First-principles data

Task: estimate the PET-OMat-S (machine-learned potential) result for cesium platinide [No. 194].
Answer: unit cell volume 244.1 Å³ and number of formula units Z 2

Task: estimate the GFN1-xTB (tight binding) result for Ga5AlP4As2 [Cm].
Answer: unit cell volume (24 atoms) 543.3 Å³ and volume per atom 22.64 Å³

Q: What does HSE06 give for CaLa2Au [No. 166]?
A: The unit cell volume (hexagonal axes, Z = 3) is 456.0 Å³.

Task: estimate the r2SCAN result for La3Al8C8 [No. 164].
Answer: unit cell volume (19 atoms) 274.0 Å³ and volume per atom 14.42 Å³

Q: What does PBE give for indium(I) oxide [No. 224]?
A: The unit cell volume (6 atoms) is 138.0 Å³ and the volume per atom is 23.01 Å³.

Q: What does PET-MAD-S 1.6 (machine-learned potential) give for Rb3KCl8 [No. 1]?
A: The unit cell volume is 419.7 Å³ and the number of formula units Z is 1.

Task: estimate the r²SCAN-L result for cobalt digermanide [No. 225].
Answer: unit cell volume 179.1 Å³ and number of formula units Z 4

Q: What does r²SCAN+rVV10 give for Ba4Ti3O10 [I4/mmm]?
A: The unit cell volume (34 atoms) is 464.8 Å³.

Task: estimate the PBEsol result for Sn5SSe4 [C2/m].
Answer: unit cell volume 515.1 Å³, number of formula units Z 2 and volume per atom 25.75 Å³

Task: estimate the PET-OMat-S (machine-learned potential) result for TaNb2W3 [No. 10].
Answer: unit cell volume 102.7 Å³ and number of atoms in the cell 6

Task: estimate the r²SCAN+D4 result for C2H3N2Br2 [P-1].
Answer: unit cell volume 273.4 Å³ and number of formula units Z 2

Task: estimate the HSE06+D3 result for MnIn2F6 [No. 2].
Answer: unit cell volume (Z = 1) 123.6 Å³ and volume per atom 13.73 Å³

Q: What does PBEsol give for C15 CeMg2?
A: The unit cell volume (24 atoms) is 613.6 Å³.

Task: estimate the PBE+D3(BJ) result for zinc-blende gallium(III) phosphide.
Answer: unit cell volume (Z = 4) 165.3 Å³

Task: estimate the r2SCAN result for YPt3As [No. 107].
Answer: unit cell volume 182.7 Å³ and number of atoms in the cell 10

Task: estimate the r²SCAN+U result for Ni5V2O8(OH)4 [No. 12].
Answer: unit cell volume (Z = 2) 434.2 Å³

Task: estimate the r²SCAN+rVV10 result for KBiPdCl6 [No. 149].
Answer: unit cell volume (Z = 1) 263.6 Å³

Task: estimate the HSE06 result for Cs2KRbMg2Cd2Sb4 [Fmm2].
Answer: unit cell volume 1707 Å³ and number of formula units Z 4

Q: What does r2SCAN give for BaMgAl3 [No. 119]?
A: The unit cell volume (Z = 2) is 252.1 Å³.

Q: What does PBEsol give for Y8C2BiAs3 [No. 38]?
A: The unit cell volume (Z = 2) is 654.9 Å³.

Q: What does MACE-MPA-0 (machine-learned potential) give for KLaWO4 [No. 107]?
A: The unit cell volume is 208.9 Å³ and the number of formula units Z is 2.

Task: estimate the r²SCAN+D3(BJ) result for 3R-MoSe2 [R3m].
Answer: unit cell volume (hexagonal axes, 9 atoms) 184.1 Å³

Q: What does LDA give for Ga5PAsSb3 [No. 160]?
A: The unit cell volume (hexagonal axes) is 750.0 Å³, the number of formula units Z is 3 and the volume per atom is 25.00 Å³.

Q: What does r²SCAN+D4 give for Ta2CSe2 [No. 164]?
A: The unit cell volume is 87.35 Å³, the number of formula units Z is 1 and the volume per atom is 17.47 Å³.